Computed values

Q: What does r2SCAN+rVV10 give for R-3m Cs2O(10-14) on top of Pnnm RuP2(101)?
A: The interface separation energy is 1.66 J/m², the shortest interatomic distance across the interface is 1.64 angstrom and the interface dipole is -4.74 eV.

Task: estimate the r2SCAN+rVV10 result for Fd-3m SrPd2(110) on top of P-4m2 AlGaAs2(112) [zincblende (110)].
Answer: shortest interatomic distance across the interface 2.38 angstrom and interface dipole -1.02 eV

Q: What does HSE06 give for LaPd2GeSb [P4/nmm, tetragonal]?
A: The theoretical band-gap energy (incl. SOC) is 0.00 eV.

Q: What does PBEsol give for Fe8PtNi [P3m1]?
A: The E_form is 0.18 eV/atom.

Task: estimate the HSE06 result for Yb2Ti(BO3)2 [C2/m, monoclinic].
Answer: theoretical band-gap energy 1.85 eV

Task: estimate the r2SCAN result for PbSb2O6-type calcium metaantimonate(0001) [P-31m, trigonal] (terminated by half a plane of Ca over 3 O).
Answer: γ_surf 0.92 J/m²

Q: What does TM give for TaWRu3Co3 [P4mm, tetragonal]?
A: The E_form is -0.09 eV/atom.

Task: estimate the r2SCAN result for Hf3CP [Cmcm].
Answer: Hf 5d partial density of states at the Fermi level per eV per Hf atom 0.48, C 2p partial density of states at the Fermi level per eV per C atom 0.077 and P 3p partial density of states at the Fermi level per eV per P atom 0.060

Task: estimate the r2SCAN with HSE06 band edges result for O vacancy in tetragonal LaOF [P4/nmm] (in the growth that favours it most) (remark: further charges may be stable).
Answer: E_form (EF at midgap) -1.11 eV

Task: estimate the r2SCAN result for Tm2O2S (thulium oxysulfide) [P-3m1, trigonal].
Answer: frequency of the strongest IR mode 390 1/cm, IR intensity of the most intense mode 1665 km/mol, total IR intensity 3439 km/mol and frequency of the highest polar LO mode 570 1/cm

Task: estimate the r2SCAN result for Zn4P6ON12(110) [I-43m, cubic] (terminated by half a plane of P over 2 N, Zn and P2N3).
Answer: E − E_VBM of occupied surface states 1.52 eV, depth of empty surface states below the conduction band minimum 0.43 eV and isotropic surface stress f (tensile positive) 3.8 N/m

Task: estimate the r2SCAN result for Ti2Fe4GeSb [P4/mmm, tetragonal].
Answer: ρ_calc 8.09 g cm⁻³, decomposition energy ΔEd (compound minus competing phases) 147 meV per atom, cohesion energy 4.49 eV/atom and DOS at EF 0.48 per eV per atom

Task: estimate the r2SCAN result for BaZrN2 [I-42d].
Answer: average volume per atom 19.4 Å^3/atom

Q: What does r2SCAN + SOC give for negative charge carriers (e⁻) in CsS3 [P-1, triclinic]?
A: The (S²σ/τ)_max at T = 300 K is 4.6 ×10¹⁰ W/(m K² s), the (S²σ/τ)_max at T = 600 K is 7.4 ×10¹⁰ W/(m K² s) and the (S²σ/τ)_max at T = 900 K is 11 ×10¹⁰ W/(m K² s).

Task: estimate the PET-OMAD-S (machine-learned potential) result for ordered Sn0.5Ge0.5Pb3 [P-42m, tetragonal].
Answer: E_form 0.24 eV/atom

Q: What does PBEsol give for LaInO [P4/nmm, tetragonal]?
A: The N(E) within ~0.4 eV of EF is 0.447 states/eV per atom.

Q: What does r2SCAN+rVV10 give for Cu2Ga2Te3Se [C2]?
A: The copper electric field gradient (Vzz) is 0.84 ×10²¹ V/m², the Cu-site field-gradient asymmetry parameter is 0.79, the Cu quadrupolar coupling constant CQ (absolute value) is 4.48 MHz, the highest Cu NQR frequency is 2.46 MHz, the gallium electric field gradient (Vzz) is 0.68 ×10²¹ V/m² and the Ga-site field-gradient asymmetry parameter is 0.88.

Task: estimate the vdW-DF result for Ti_Ta (site 1 of 2) in Ta4Nb3C7 [R-3m, rhombohedral] (8.33% Ti doping).
Answer: N(E) within ~0.4 eV of EF 0.338 states/eV per atom

Q: What does r2SCAN0 give for AgI3 [R-3m, rhombohedral]?
A: The theoretical band-gap energy is 1.87 eV.

Task: estimate the PBEsol result for Ni4Cu3Zn [I4/mmm] (-2.4% biaxial strain in the (100) plane, other dimensions held).
Answer: total energy per atom referenced to zero strain 19.74 meV per atom and mean in-plane normal stress in the tension-positive convention -12.68 GPa

Task: estimate the PBEsol+D3(BJ) result for CaGa2Bi2O7 [R32, rhombohedral].
Answer: direction-averaged optical dielectric constant 4.019, orientationally averaged refractive index in the long-wavelength limit 2.005 and refractive index difference ne − no -0.180

Q: What does r2SCAN give for Y2PdSi2 [C2/m, monoclinic]?
A: The maximum ρλ over the transport axes is 39.4 ×10⁻¹⁶ Ω m² and the spin polarization of the current is 10 %.

Q: What does r2SCAN with HSE06's shift give for Zn0.46In0.31Al0.23O1.27 glass (remark: a learned potential made the glass)?
A: The refractive index at 633 nm is 1.971.

Q: What does r2SCAN give for Sr2Au5Ge [I4mm]?
A: The plasma energy ħω_p is 3.78 eV, the root-mean-square Fermi velocity is 7.38 ×10⁵ m/s, the ρ·λ is 27.2 ×10⁻¹⁶ Ω m², the lowest plasma frequency ωp is 2.60 eV, the maximum plasma frequency is 4.25 eV and the resistivity–mean free path product along the best axis is 22.0 ×10⁻¹⁶ Ω m².

Task: estimate the r2SCAN result for SrPbSSe [R3m].
Answer: elastic modulus C13 37.83 GPa, elastic modulus C33 79.99 GPa, elastic modulus C44 41.11 GPa, ν (Hill average) 0.257, vL (polycrystal) 3.940 km s⁻¹ and vt (polycrystal) 2.253 km s⁻¹

Q: What does r2SCAN give for TaRu2Rh [P4/mmm, tetragonal]?
A: The reflectivity at 450 nm is 63 %, the reflectivity at 550 nm is 56 %, the reflectivity at 633 nm is 56 % and the reflectivity at 650 nm is 56 %.

Task: estimate the r2SCAN result for RbZn(HSeO3)2Br [P2/c, monoclinic].
Answer: frequency of the strongest IR mode 3137 1/cm, IR intensity of the most intense mode 3882 km/mol, total IR intensity 9045 km/mol and frequency of the highest polar LO mode 3188 1/cm

Q: What does r2SCAN+U give for TlFeNpO6 [P-31c, trigonal]?
A: The thallium electric field gradient (Vzz) is -10.1 ×10²¹ V/m², the Tl-site field-gradient asymmetry parameter is 0.10, the iron electric field gradient (Vzz) is 2.00 ×10²¹ V/m², the Fe-site field-gradient asymmetry parameter is 0.08, the oxygen electric field gradient (Vzz) is 6.59 ×10²¹ V/m² and the O-site field-gradient asymmetry parameter is 0.92.

Q: What does GW (G0W0 from r2SCAN) give for Zn2AlNS2 [Cmc21, orthorhombic]?
A: The theoretical minimum vertical band gap is 3.903 eV.

Task: estimate the r2SCAN + SOC result for hole-type charge carriers in CaIn2S4 (calcium indium sulfide) [Cccm, orthorhombic].
Answer: Seebeck coefficient (1e+18 cm⁻³ doping, 300 K) 582 μV/K, Seebeck coefficient (1e+19 cm⁻³ doping, 300 K) 386 μV/K, Seebeck coefficient (1e+20 cm⁻³ doping, 300 K) 204 μV/K and Seebeck coefficient (1e+21 cm⁻³ doping, 300 K) 60 μV/K

Q: What does r2SCAN give for Ca2PtRhO6(001) [C2/m, monoclinic] (terminated by CaO over O, from the bulk band edges)?
A: The valence band maximum below the vacuum level is 3.62 eV.

Q: What does r2SCAN+rVV10 give for Cs2CuNbSe4 [Fddd, orthorhombic] (for T = 300 K)?
A: The intragrain lattice thermal conductivity along a for a grain size of 100 nm is 1.4 W m-1 K-1, the intragrain lattice thermal conductivity along b for a grain size of 100 nm is 0.49 W m-1 K-1 and the lattice thermal conductivity along the c axis within a single 100 nm grain is 0.26 W m-1 K-1.